Calculated properties

We ran r2SCAN+rVV10 on Im-3m Ir3Ge7(110) on I41md TaAs(001) and found that its shortest interatomic distance across the interface is 2.55 Å.